Simulation summary

crystal	method	remark	separation work [J/m2]
Fdd2 palladium tetrafluoride (100) with a P6_3/mmc rhenium(0001) overlayer	r2SCAN+rVV10	this method failed a lab check: work of separation	3.79